First-principles data

## MgPb$_5$ in Cmcm
DFT-r2SCAN results
volume of the unit cell (Z = 4): 761.3 Å³
volume per atom: 31.72 Å³

## Y$_2$PtAg in P4/mmm
DFT-r2SCAN results
unit cell volume: 89.64 Å³
number of atoms in the cell: 4
volume per atom: 22.41 Å³

## Ti2OsPd in Pm-3m
DFT-PBE results
unit-cell volume (16 atoms): 245.6 Å³
volume per atom: 15.35 Å³

## InSbV$_2$O$_8$ in P2
DFT-PBEsol results
unit cell volume: 228.9 Å³
number of atoms in the cell: 12

## VZn$_3$ in P6$_3$/mmc
DFT-PBEsol results
unit cell volume: 107.7 Å³
number of atoms in the cell: 8
volume per atom: 13.46 Å³

## PSI in Ama2
HSE06+D3 results
volume of the conventional unit cell: 355.0 Å³
number of atoms in the cell: 12
volume per atom: 29.58 Å³

## VSn$_2$ in P6$_4$22
DFT-PBEsol results
unit cell volume: 171.7 Å³
number of atoms in the cell: 9

## spinel cobalt chromite
r2SCAN+rVV10 results
cell volume (56 atoms): 570.1 Å³

## V$_3$In in Pm-3n
PET-OMAD-S (machine-learned potential) results
unit-cell volume (Z = 2): 118.1 Å³
volume per atom: 14.76 Å³

## GdRuO4 in C2/c
r2SCAN+rVV10 results
cell volume V: 291.6 Å³
number of atoms in the cell: 24

## Pt2GaSe5F in Cmc21
r2SCAN+rVV10 results
volume of the unit cell: 2969 Å³
number of formula units Z: 16

## MgZn$_2$O$_3$ in I-4m2
AM05 results
unit cell volume (Z = 2): 142.7 Å³

## Cu$_2$CdGeSe$_2$Te$_2$ in P1
DFT-PBEsol results
unit-cell volume: 201.5 Å³
number of atoms in the cell: 8
volume per atom: 25.19 Å³

## lithium phosphide in Fm-3m
LAK results
volume of the conventional unit cell: 210.2 Å³
number of atoms in the cell: 16

## B$_4$P$_2$AsSb in Pmm2
DFT-PBEsol results
cell volume: 107.9 Å³
number of formula units Z: 1
volume per atom: 13.49 Å³

## LiGeTaO$_5$ in P2$_1$/c
DFT-r2SCAN results
cell volume V: 401.6 Å³
number of formula units Z: 4